{"formula": "CuCo2Hf", "sg": "P3m1", "xc": "DFT-PBE", "remark": "another spin order may be lower", "magnetic moment [μB/formula unit]": 3.30}
{"formula": "Li4Ra3Bi4", "sg": "Immm", "xc": "r2SCAN+rVV10", "magnetic moment per formula unit [μB]": 0.00}
{"formula": "Rh7Cr12AlO48", "sg": "P1", "xc": "r2SCAN+U", "net magnetic moment [μB/formula unit]": 0.00}
{"formula": "Be3CuMo2", "sg": "R-3m", "xc": "DFT-r2SCAN", "net magnetic moment per f.u. [μ_B]": 0.00}
{"formula": "SnNi4Mg2Sb", "sg": "P4/mmm", "xc": "DFT-PBEsol", "net magnetic moment per f.u. [μ_B]": 0.00}
{"formula": "FeCoNiCuSr2N4", "sg": "I4/mmm", "xc": "DFT-r2SCAN", "net magnetic moment [μB per formula unit]": 0.00}
{"formula": "calcium bromide iodide", "sg": "R-3", "xc": "DFT-PBE", "magnetic moment [μB per formula unit]": 0.00}
{"formula": "TcIrFe2O8", "sg": "Imm2", "xc": "DFT-r2SCAN", "total magnetic moment [μB/formula unit]": 0.01}
{"formula": "TiScY2O6", "sg": "R-3", "xc": "PBEsol+SOC", "remark": "another spin order may be lower", "total magnetic moment [μB/formula unit]": 1.0}
{"formula": "Ta2Pd2C", "sg": "P-3m1", "xc": "DFT-r2SCAN", "net magnetic moment per f.u. [μ_B]": 0.00}
{"formula": "SnPdTb", "sg": "P-62m", "xc": "DFT-r2SCAN", "remark": "4f moments left out", "total spin moment [μB/formula unit]": 0.00}
{"formula": "silicon monoselenide", "sg": "Cmc21", "xc": "r2SCAN+rVV10", "total spin moment [μB per formula unit]": 0.00}